DFT results

Crystal & Symmetry & Theory & Result \\
\hline
C15 ZrV$_{2}$ & - & PBEsol & net spin moment 0.00 Bohr magnetons per atom \\
LaCuMg2S4 & Cmcm & r2SCAN & bulk-to-shear modulus ratio 2.16; P-wave velocity V$_{P}$ 5.63 km s⁻¹; transverse speed of sound 3.01 km s⁻¹; Debye velocity 3.36 km s⁻¹; Debye temperature T$_{D}$ 373 K; minimum lattice thermal conductivity κ$_{min}$ 0.90 W/(m·K) \\
YbZnPb & #186 & r2SCAN & volume-normalized absorption cross section of a small nanosphere in water (400–700 nm) 9.1 μm²/μm³; volume-normalized absorption cross section of a small nanosphere in water (700–1350 nm) 3.9 μm²/μm³ \\
Be5PtTe6 & P-4m2 & HSE06 & calculated E$_{g}$^dir 2.19 eV \\
CuAlOTe & #129 & r2SCAN & Fermi-level spin polarization magnitude 37 % \\
MgLaPt & #129 & r2SCAN & ΔE$_{f}$ -0.92 eV atom⁻¹ \\
BaPdInGe$_{2}$ & #107 & r2SCAN & C$_{11}$ 116 GPa; C$_{12}$ 39.5 GPa; C$_{13}$ 48.1 GPa; C$_{33}$ 107 GPa; C$_{44}$ 33.3 GPa; C$_{66}$ 25.9 GPa \\
LuAlSi & #109 & SevenNet-l3i5 (machine-learned potential) & ΔE$_{f}$ -0.51 eV atom⁻¹ \\